| Formula | Space group | Method | Unit-cell volume (hexagonal axes) [Å³] | Number of formula units Z |
|---|---|---|---|---|
| LaFI2 | R3m | HSE06+D3 | 383.7 | 3 |